r2SCAN gives Cs₂HI₃Cl₂ (space group No. 12) a density of 3.65 g/cm³, an E_hull (compound itself excluded from the hull) of 46 meV atom⁻¹ and a cohesive energy of 2.42 eV per atom. r²SCAN+rVV10 gives PbWO₄ (lead tungstate) (space group No. 141) a density of 7.38 g/cm³ and a cohesive energy of 5.85 eV per atom. In the lab, PbWO4 (tetragonal, I41/a) shows a density of 8.23 g/cm³. r²SCAN+D4 gives ordered AlP₀.₅Sb₀.₅ (space group No. 156) (at 0.5 GPa) a harmonic average of the effective mass of holes over crystal directions of 0.282 m_e. r2SCAN gives VO₂F (vanadium dioxyfluoride) (space group No. 9) a density of 3.47 g/cm³ and a cohesive energy of 5.45 eV per atom. r2SCAN predicts that Li2Hg2In (space group P4/mbm) has a net magnetization of 0.00 Bohr magnetons per atom. HSEsol predicts that the potassium sodium sulfide K₅NaS₃ (space group No. 38) has a calculated energy gap of 3.17 eV. PBEsol gives Si2N2O (space group Cmc21) (at 6 GPa) (remark: without LO-TO splitting) a maximum zone-center phonon frequency (no LO-TO splitting) of 1069 cm⁻¹. r2SCAN gives the thallium silver selenide TlAgSe (space group No. 62) a high-frequency dielectric constant ε∞ (r2SCAN) of 13.58. HSE06 gives KTaP₂O₆(P₂O₇) (space group No. 19) a calculated direct band gap of 5.47 eV and a calculated Eg (with SOC) of 5.38 eV. r2SCAN predicts that the rubidium potassium palladium fluoride RbKPd₂F₆ (space group No. 31) has a formation enthalpy of -2.13 eV per atom. PET-OMat-S (machine-learned potential) predicts that hexagonal sodium antimonide (space group No. 194) (-2% biaxial strain in the (0001) plane) has a strain energy per atom of 3.983 meV atom⁻¹ and a mean biaxial stress (tension positive) of -1.139 GPa. r2SCAN gives the cesium gadolinium oxide Cs₅GdO₄ (space group No. 82) a formation enthalpy of -1.73 eV per atom.